Computed values

Task: estimate the HSE06@PBE result for γ-magnesium orthosilicate ((001) in-plane biaxial strain of +1.6%, no out-of-plane cell relaxation).
Answer: theoretical band gap 6.59 eV
When unstrained Mg2SiO4 (forsterite, Pnma) is measured, the band gap is 7.8 eV.

Q: What does DFT-PBEsol give for SrSn2Si2 (No. 164) (remark: without LO-TO splitting)?
A: The highest zone-center phonon is 271 cm-1.